DFT-r2SCAN run on SrNiRhAs2 [No. 129] finished: unscreened intraband plasma energy = 3.64 eV, smallest eigenvalue of the unscreened plasma frequency tensor = 2.57 eV, lowest-energy plasmon = 15.63 eV, localized surface plasmon resonance quality factor −ε1/ε2 at 633 nm = 0.28, percentage of solar radiation absorbed by an opaque slab = 45 %, T_lum (film thickness 10 nm) = 37 %
r2SCAN+rVV10 run on GaSb4Te7 [P-3m1] finished: unscreened intraband plasma energy = 1.56 eV, smallest eigenvalue of the unscreened plasma frequency tensor = 0.97 eV, lowest-energy plasmon = 16.30 eV, percentage of solar radiation absorbed by an opaque slab = 35 %, T_lum (film thickness 10 nm) = 8 %, hyperbolic bandwidth = 0.00 eV
DFT-r2SCAN run on Mg2Ru5AlP2 [P4/mbm] finished: unscreened intraband plasma energy = 3.67 eV, smallest eigenvalue of the unscreened plasma frequency tensor = 2.94 eV, lowest-energy plasmon = 21.38 eV, percentage of solar radiation absorbed by an opaque slab = 48 %, T_lum (film thickness 10 nm) = 33 %, hyperbolic bandwidth = 0.00 eV
DFT-r2SCAN run on Y2Cu7Ga3 [No. 10] finished: unscreened intraband plasma energy = 5.23 eV, smallest eigenvalue of the unscreened plasma frequency tensor = 4.73 eV, lowest-energy plasmon = 13.86 eV, localized surface plasmon resonance quality factor −ε1/ε2 at 633 nm = 0.91, percentage of solar radiation absorbed by an opaque slab = 34 %, T_lum (film thickness 10 nm) = 45 %
DFT-r2SCAN run on LaMgSn [No. 129] finished: unscreened intraband plasma energy = 1.97 eV, lowest-energy plasmon = 12.37 eV, percentage of solar radiation absorbed by an opaque slab = 51 %, T_lum (film thickness 10 nm) = 21 %, hyperbolic bandwidth = 0.00 eV, absorptive part ε2 of the interband dielectric function averaged from 800 to 2500 nm = 16
DFT-r2SCAN run on Ho2OsGe2 [C2/m] finished: unscreened intraband plasma energy = 1.88 eV, smallest eigenvalue of the unscreened plasma frequency tensor = 1.69 eV, lowest-energy plasmon = 17.27 eV, percentage of solar radiation absorbed by an opaque slab = 53 %, T_lum (film thickness 10 nm) = 30 %, hyperbolic bandwidth = 0.00 eV
DFT-r2SCAN run on BaAu3In4 [No. 123] finished: unscreened intraband plasma energy = 5.63 eV, smallest eigenvalue of the unscreened plasma frequency tensor = 4.41 eV, lowest-energy plasmon = 10.65 eV, localized surface plasmon resonance quality factor −ε1/ε2 at 633 nm = 0.78, percentage of solar radiation absorbed by an opaque slab = 31 %, T_lum (film thickness 10 nm) = 28 %
DFT-r2SCAN run on Mg2ZnIn [No. 47] finished: unscreened intraband plasma energy = 9.19 eV, smallest eigenvalue of the unscreened plasma frequency tensor = 8.95 eV, lowest-energy plasmon = 11.60 eV, localized surface plasmon resonance quality factor −ε1/ε2 at 633 nm = 0.75, percentage of solar radiation absorbed by an opaque slab = 15 %, T_lum (film thickness 10 nm) = 13 %